{"formula": "MgCuSe₂", "sg": "No. 99", "xc": "rev-vdW-DF2", "unit cell volume [Å³]": 277.7, "number of formula units Z": 3}